Computed values

| Compound | Symmetry | Case | Functional | Remark | Result | observed |
|---|---|---|---|---|---|---|
| cubic titanium trialuminide | - | - | r2SCAN meta-GGA | - | D(E) averaged from about 0.2 eV below to about 0.2 eV above E_F 0.558 states/eV per atom; Fermi-surface average of v_F 5.277 10⁵ m/s; isotropic shear modulus μ (Hill approximation) 78.78 GPa; polycrystalline Young's modulus (Hill) 192.7 GPa; c11 205.6 GPa; c12 71.21 GPa | TiAl3 (tI8, I4/mmm): shear modulus = 93 GPa (polycrystal, average of single-crystal constants); TiAl3 (I4/mmm): Young's modulus = 215 GPa |
| Cu2Ti3V(PO4)6 | P1 | - | r²SCAN+U | the magnetic order is undecided | magnetization M 0.03 Bohr magnetons per atom | - |
| FeAl | P4/mmm | - | r2SCAN meta-GGA | - | magnetization M 0.00 Bohr magnetons per atom | - |
| Cs3YTh2S6 | C2/m, monoclinic | - | r²SCAN+rVV10 | - | N(E_F) including spin-orbit coupling 0.49 per eV per atom | - |
| monoclinic gallium(III) oxide | - | Sn-C pair (Sn_{Ga}–C_{O}) | r2SCAN meta-GGA | - | lowest energy found relative to the nearest-neighbour configuration for defects 3.64 Å apart in charge state -1 0.70 eV | - |
| Ag2PoSe3 | C2/c, monoclinic | - | r²SCAN+rVV10 | - | Ag 4d electron count per atom (filled states) 9.8; occupied Ag 4d band center relative to the Fermi level -3.85 eV; Po 6p electron count per atom (filled states) 3.2; Se 4p electron count per atom (filled states) 4.6; occupied Se 4p band center relative to the Fermi level -3.25 eV | - |
| SrAu2Se2 | I41/amd, tetragonal | - | HSE06 hybrid DFT | - | calculated E_g^dir 2.56 eV | - |
| silver thioarsenate | Pmn21, orthorhombic | - | r2SCAN meta-GGA | signs depend on the cell's orientation | ionic Pockels coefficient r33 2.28 pm/V; ionic Pockels coefficient r23 -0.81 pm/V; ionic Pockels coefficient r42 -0.71 pm/V; ionic Pockels coefficient r13 -2.32 pm/V; ionic Pockels coefficient r51 -1.16 pm/V | - |